When Ag5Cr2F12 (C2/m, no. 12) is calculated with r2SCAN with the gap of HSE06, with independent particles, the optical constant k of the film at 193 nm is 0.25 and the 193 nm refractive index (RI) of the film is 1.64.
We ran r2SCAN, with independent particles on Zr4InSn7 (I-4m2, no. 119) and found that its optical constant k of the film at 193 nm is 2.77, its 193 nm refractive index (RI) of the film is 1.02 and its thickness for OD 3 at 193 nm is 40 nm.
We ran r2SCAN with the gap of HSE06, with independent particles on K2Pt3SnS6 (R-3m, no. 166) and found that its optical constant k of the film at 193 nm is 1.69 and its 193 nm refractive index (RI) of the film is 2.18.